## AgLaPdPtAl2 (P2/c), (2,2) superlattice
HSE06 hybrid DFT results
formation energy: -0.90 eV per atom

## La2Au4SnGe3 (P-4m2)
r2SCAN meta-GGA results
formation energy: -0.64 eV per atom

## full-Heusler Mn2VGa
vdW-DF-cx results
formation energy: -0.26 eV per atom

## La[B(OH)4](SO4)·H2O (P-1)
r2SCAN+rVV10 results
formation energy: -1.86 eV per atom